Formula, Space group, Case, Theory, Result, experimental value
AlB2-type scandium diboride (ScB2), -, -, PBEsol, mean linear thermal expansion coefficient at 300 K 5.645 10⁻⁶/K; mean Grüneisen parameter at 300 K 1.240; heat capacity at constant pressure at 300 K 48.81 J/(mol K); entropy at 298.15 K 33.12 J/(mol K), "linear thermal expansion coefficient = 7.1 10⁻⁶/K (293 to 873 K, average over directions)"
AgHg2AuO4, P-1, -, "PBEsol, harmonic", ratio of the lowest phonon gap's upper edge to its lower (1 if there is no gap) by PBEsol 1.01; zero-point energy by PBEsol 47.4 meV per atom; vibrational entropy at 298 K by PBEsol 260.0 J/(mol K), -
Li2PdGa, F-43m, -, PET-OMAD-S (machine-learned potential), lowest optical phonon at the zone centre (negative if imaginary) 158.1 cm⁻¹; mean linear thermal expansion coefficient at 300 K 19.17 10⁻⁶/K; mean Grüneisen parameter at 300 K 1.560; heat capacity at constant pressure at 300 K 90.16 J/(mol K); entropy at 298.15 K 112.64 J/(mol K), -
KCo4O8, I4/m, "double counting: following, kelvin: 600", PBEsol+DMFT at 600 K, "magnetic ions' share of the states at the poorer edge of the gap by DMFT, taken as 0 if there is no gap or a wide band sets it 0.0 %; electronic heat capacity coefficient by DMFT 99 mJ/(mol K²)", -
Cr2B (dichromium boride), I4/mcm, -, PBEsol, lowest optical phonon at the zone centre (negative if imaginary) 19.85 cm⁻¹; mean linear thermal expansion coefficient at 300 K 5.975 10⁻⁶/K; mean Grüneisen parameter at 300 K 1.585; heat capacity at constant pressure at 300 K 59.28 J/(mol K); entropy at 298.15 K 50.79 J/(mol K), "Cr2B (phase not stated): linear thermal expansion coefficient = 14.2 10⁻⁶/K (300 to 1300 K), heat capacity = 57.9 J/(mol K) (298 K)"
RbOH·2H2O, P4mm, -, "r2SCAN+rVV10, harmonic, at constant volume", harmonic heat capacity at 298 K by r2SCAN 116.1 J/(mol K), -
Na6O(SO4)2, Fm-3m, -, "PBEsol, harmonic", ratio of the lowest phonon gap's upper edge to its lower (1 if there is no gap) by PBEsol 1.06; zero-point energy by PBEsol 72.6 meV per atom; vibrational entropy at 298 K by PBEsol 371 J/(mol K); harmonic heat capacity at 298 K by PBEsol 314 J/(mol K), -
Co3RuAs12, R-3, -, "a learned potential, quasi-harmonic to first order, at constant pressure, on a structure that the potential relaxed and DFT didn't", heat capacity at constant pressure at 300 K by a learned potential 368 J/(mol K), -
Sc2GaN3, I4/mmm, -, PBEsol, mean linear thermal expansion coefficient at 300 K 12.20 10⁻⁶/K; thermal expansion coefficient across the c axis at 300 K 15.13 10⁻⁶/K; thermal expansion coefficient along the c axis at 300 K 6.340 10⁻⁶/K; mean Grüneisen parameter at 300 K 2.544; heat capacity at constant pressure at 300 K 120.18 J/(mol K); entropy at 298.15 K 110.94 J/(mol K), -
Rh8Cu3AlSn4, Pm-3m, element: Sn, "r2SCAN, harmonic, at constant volume", harmonic heat capacity at 298 K by r2SCAN 378 J/(mol K), -
Li4AgF5, C2/m, -, "r2SCAN, quasi-harmonic to first order, at constant pressure, with the electrons' part, if any", heat capacity at constant pressure at 300 K by r2SCAN 219 J/(mol K), -
rock salt barium sulfide (BaS), Fm-3m, -, PET-OMAD-S (machine-learned potential), mean linear thermal expansion coefficient at 300 K 12.96 10⁻⁶/K; mean Grüneisen parameter at 300 K 1.368; heat capacity at constant pressure at 300 K 48.92 J/(mol K); entropy at 298.15 K 80.76 J/(mol K), "linear thermal expansion coefficient = 12 10⁻⁶/K (cubic, 298 to 1273 K), heat capacity = 49.4 J/(mol K) (298.15 K), standard entropy = 78.2 J/(mol K) (cubic, 298 K)"
LiIrIn2, Fm-3m, -, PET-OMAD-S (machine-learned potential), lowest optical phonon at the zone centre (negative if imaginary) 125.3 cm⁻¹; mean linear thermal expansion coefficient at 300 K 13.82 10⁻⁶/K; mean Grüneisen parameter at 300 K 1.965; heat capacity at constant pressure at 300 K 95.72 J/(mol K); entropy at 298.15 K 145.16 J/(mol K), -
ScNiSi2, Cmcm, element: Ni, "r2SCAN, harmonic, at constant volume", harmonic heat capacity at 298 K by r2SCAN 86.8 J/(mol K), -
AgHf4N3, R-3m, -, "PBEsol, quasi-harmonic to first order, at constant pressure", heat capacity at constant pressure at 300 K by PBEsol 169.6 J/(mol K), -
CaMg4Ge3, P4/mmm, element: Ca, "PBEsol, harmonic", ratio of the lowest phonon gap's upper edge to its lower (1 if there is no gap) by PBEsol 1.11; zero-point energy by PBEsol 32.4 meV per atom; vibrational entropy at 298 K by PBEsol 264.8 J/(mol K); mean frequency of Ca's vibrations by PBEsol 107 cm⁻¹; mean force constant of Ca by PBEsol 29 N/m; root-mean-square displacement of Ca along one axis at 0 K by PBEsol 0.0646 Å, -